Simulation summary

[PBE] WGeSi (Amm2): volume of the unit cell = 349.4 Å³, number of atoms in the cell = 24, volume per atom = 14.56 Å³
[MACE-MPA-0+D3(BJ) (machine-learned potential)] ZrSn2GeO8 (I-4): unit-cell volume = 266.2 Å³, number of atoms in the cell = 24
[MS0] BaV2As2O11 (R-3m): unit cell volume (hexagonal axes, Z = 3) = 691.6 Å³, volume per atom = 14.41 Å³
[HSEsol] Tl2HfI6 (Fm-3m): unit cell volume = 1411 Å³, number of atoms in the cell = 36
[r2SCAN] Ta2WC3 (P63/mmc): cell volume V (12 atoms) = 129.7 Å³, volume per atom = 10.81 Å³
[optB86b-vdW] CoIr2Si6 (P-3m1): unit cell volume (Z = 1) = 131.6 Å³, volume per atom = 14.62 Å³
[r2SCAN] ZrTi3Si4 (Pmmn): unit-cell volume = 248.5 Å³, number of formula units Z = 2
[r2SCAN] Ti2RuAl5 (P4/mmm): unit cell volume = 121.9 Å³, number of formula units Z = 1, volume per atom = 15.24 Å³
[r2SCAN+rVV10] Hg8Se7S (F-43m): conventional cell volume = 1828 Å³, number of formula units Z = 4
[r2SCAN] BaH2 (Fm-3m): unit cell volume = 254.0 Å³, number of atoms in the cell = 12
[N12] Pd4Pt4In (I4/mmm): volume of the unit cell (18 atoms) = 276.3 Å³
[PET-OMat-S (machine-learned potential)] Ba2MnNiO6 (P4/mmm): unit cell volume (10 atoms) = 131.8 Å³, volume per atom = 13.18 Å³
[r2SCAN] ordered Al0.875Ga0.125 (Fm-3m): volume of the conventional unit cell = 510.5 Å³, number of atoms in the cell = 32
[PBE+D3(BJ)] V2CO2 (I-4m2): unit cell volume (10 atoms) = 119.3 Å³
[SevenNet-l3i5 (machine-learned potential)] AuCuSn8 (C222): unit-cell volume = 509.5 Å³, number of atoms in the cell = 20
[PET-MAD-S 1.6 (machine-learned potential)] Ca3Zn2P4 (C2/m): volume of the unit cell (Z = 2) = 366.2 Å³